Within optB88-vdW, Mn₂ZnCoGe₂ in #187 (remark: another spin order may be lower) is found to have a total spin moment of 5.48 μB per formula unit.
Within DFT (r2SCAN), post-perovskite magnesium metagermanate in #63 is found to have a total magnetic moment per formula unit of 0.00 μB.
Within r2SCAN+rVV10, HfNbC₂ in #166 is found to have a total spin moment of 0.00 μB per formula unit.
Within rev-vdW-DF2, SrPa₂O₆ in #164 is found to have a total spin moment of 0.00 μB per formula unit.